Computed values

At the r²SCAN level, Ag2BaSe2 (space group P-3m1, #164) shows a cell volume of 134.6 Å³ and a number of atoms in the cell of 5. At the r2SCAN+rVV10 level, Co6Mg3Al2Si (space group Immm) shows a unit cell volume (24 atoms) of 280.9 Å³. According to PET-OMAD-S (machine-learned potential), ordered In0.5Ga0.5Sb0.5As0.5 (space group R3m, #160) has a unit cell volume (hexagonal axes) of 340.3 Å³, a number of atoms in the cell of 12 and a volume per atom of 28.36 Å³. At the r²SCAN level, PdGd (space group Cmcm, #63) shows a unit cell volume of 182.8 Å³ and a number of formula units Z of 4. According to r2SCAN+rVV10, Pt13Pd2U2Th3 (space group C2/m, #12) has a volume of the unit cell of 727.2 Å³ and a number of atoms in the cell of 40. At the rev-vdW-DF2 level, O2IF (space group Cc) (remark: doubtful: two programs disagree under rev-vdW-DF2) shows a unit cell volume of 249.1 Å³ and a number of atoms in the cell of 16. At the r²SCAN level, Pd6BaSb4 (space group P-6m2, #187) shows a unit-cell volume (Z = 1) of 223.7 Å³. At the HISS+SOC level, Mg3SSeTe (space group Cm, #8) shows a volume of the unit cell of 324.5 Å³ and a number of atoms in the cell of 12. At the SOGGA level, silver telluride (space group P2_12_12_1, #19) shows a unit-cell volume (12 atoms) of 259.0 Å³. At the r²SCAN level, Na2GeClBr3 (space group Immm, #71) shows a unit cell volume (14 atoms) of 425.8 Å³. At the r²SCAN level, ordered VW2.5Mo2.5 (space group C2/m, #12) shows a cell volume V (24 atoms) of 367.9 Å³. At the r2SCAN+rVV10 level, AgTl2LiTe4 (space group I-4, #82) shows a volume of the conventional unit cell of 545.0 Å³, a number of formula units Z of 2 and a volume per atom of 34.06 Å³. According to PET-OMat-S (machine-learned potential), rocksalt thallium bromide has a unit-cell volume (8 atoms) of 310.6 Å³ and a volume per atom of 38.82 Å³. At the HSE level, Ag2BaAs2 (space group I4/mmm, #139) shows a volume of the unit cell of 236.0 Å³ and a number of atoms in the cell of 10. According to GGA-PBE, Ge2BiSbTeSe4 (space group Cm, #8) has a cell volume (Z = 2) of 534.4 Å³. According to revPBE+D3(BJ), Ca12Bi2PSb3O3 (space group Fmm2) has a cell volume of 2060 Å³ and a number of formula units Z of 4.